C13H17FO3S (P2_1) by HSE06 hybrid DFT -> computed energy band gap 5.08 eV